First-principles data

At the r2SCAN+U+rVV10 shifted to the HSE06 gap level, Co(H2SeO3)2Cl2·2H2O (P21/c) shows a refractive index n (λ → ∞) of 1.77, a high-frequency dielectric constant of 3.14, a n(589 nm) of 1.80, a double refraction at long wavelengths of 0.105, a Δn at 589 nm of 0.121 and an Abbe value of 36. At the r2SCAN shifted to the HSE06 gap level, Li2BaAs2 (I4/mmm) shows a refractive index n (λ → ∞) of 3.12, a high-frequency dielectric constant of 9.75, a n(589 nm) of 3.30, a double refraction at long wavelengths of 0.541, a Δn at 589 nm of 0.476 and a threshold energy for direct absorption of 1 per micrometer of 1.17 eV.